We ran r²SCAN on AuCa4Ga in P4/mmm, tetragonal and found that its ρph(300 K) in the ab plane is 24.44 μΩ cm, its 300 K lattice-scattering resistivity along c is 21.37 μΩ cm, its EPC constant λ is 0.356 and its electron mean free path at 300 K is 10.77 nm. We ran r²SCAN on AuPdSn in P4/nmm and found that its ρph(300 K) in the ab plane is 14.54 μΩ cm, its 300 K lattice-scattering resistivity along c is 11.61 μΩ cm, its EPC constant λ is 0.482 and its electron mean free path at 300 K is 8.223 nm. We ran PBEsol on RuTa2 in P4/mmm, tetragonal and found that its ρph(300 K) in the ab plane is 45.42 μΩ cm, its 300 K lattice-scattering resistivity along c is 79.70 μΩ cm, its EPC constant λ is 0.774 and its electron mean free path at 300 K is 3.102 nm. When AlSr2Zn in R3m, rhombohedral is calculated with r²SCAN, the ρph(300 K) in the ab plane is 32.91 μΩ cm, the 300 K lattice-scattering resistivity along c is 55.38 μΩ cm, the EPC constant λ is 0.394 and the electron mean free path at 300 K is 5.056 nm. We ran r²SCAN on Au2BaGa in R-3m, rhombohedral and found that its ρph(300 K) in the ab plane is 18.01 μΩ cm, its 300 K lattice-scattering resistivity along c is 188.0 μΩ cm, its EPC constant λ is 0.694 and its electron mean free path at 300 K is 5.767 nm. When CaGePPd2 in I4mm, tetragonal is calculated with r²SCAN, the ρph(300 K) in the ab plane is 41.32 μΩ cm, the 300 K lattice-scattering resistivity along c is 18.19 μΩ cm, the EPC constant λ is 0.533 and the electron mean free path at 300 K is 5.220 nm. We ran r²SCAN on GeRh3Sc2 in R-3m, rhombohedral and found that its ρph(300 K) in the ab plane is 87.43 μΩ cm, its 300 K lattice-scattering resistivity along c is 24.47 μΩ cm, its EPC constant λ is 0.842 and its electron mean free path at 300 K is 2.922 nm.